DFT results

When K4AtBr3 (space group Cmmm) is calculated with r2SCAN+rVV10, the hole effective mass along the c axis is 0.59 m_e.